{"formula": "MnW3B8", "sg": "Fmmm", "xc": "HISS", "remark": "not the ground state; doubtful: the cell and its end members may not have kept one structure", "mixing energy relative to MnB2 and WB2 in the P6/mmm structure [meV per atom]": -84.18}